Calculated properties

## 9R perovskite BaSiO3, magnesium-for-silicon substitution (MgSi)
the study of a defect (r2SCAN, against HSE06's band edges, with one trapped carrier's self-interaction removed) results
defect formation energy E_f (EF at midgap, most favorable chemical potentials): -2.79 eV